When body-centered cubic Ir is calculated with PET-OMat-S (machine-learned potential), the unit cell volume (2 atoms) is 30.15 Å³.